tetragonal aluminum niobate (AlNbO4) [I-4m2] / PBEsol / static refractive index n(0) averaged over directions: 2.234